Calculated properties

Calculations on ScNb$_4$C$_4$N (I4/mmm, No. 139) with r²SCAN yield a total magnetic moment per formula unit of 0.00 μB.
With GGA-PBE, we obtain for EuRuAl$_2$ (Cmcm, No. 63) a net magnetic moment of 0.00 μB per formula unit.
Calculations on Cu3BO3 (R32) with r2SCAN+rVV10 yield a total spin moment per formula unit of 0.00 μB.
Calculations on Ni$_{12}$Zn$_3$Si (Im-3m, No. 229) with r²SCAN yield a total magnetic moment of 4.76 μB/formula unit.
Calculations on NiSnO3 (R-3) with B3LYP (remark: other calculations of this phase find no net moment) yield a net magnetic moment of 2.0 μB/formula unit.
Calculations on Ca$_3$GdMg$_4$ (Im-3m, No. 229) with GGA-PBE yield a total magnetic moment of 8.11 μB per formula unit.
With r2SCAN+rVV10, we obtain for Pt$_2$GaSe$_5$F (Pmmn, No. 59) a total magnetic moment per formula unit of 0.00 μB.
Calculations on HfVMnSi$_2$ (C2/m, No. 12) with GGA-PBEsol yield a total magnetic moment of 0.08 μB/formula unit.
With r2SCAN+U, we obtain for Mn$_2$IrO$_6$ (Pnnm, No. 58) a magnetic moment of 5.00 μB/formula unit.
Calculations on MgZn(OH)$_4$ (P-3m1, No. 164) with HSE06+D3 yield a magnetic moment of 0.00 μB/formula unit.
Calculations on ZnFeO$_4$ (P2/c, No. 13) with r²SCAN yield a net magnetic moment of 0.00 μB per formula unit.
With r²SCAN, we obtain for CuFeMn$_2$O$_6$ (R3, No. 146) (remark: another spin order may be lower) a total spin moment of 1.0 μB per formula unit.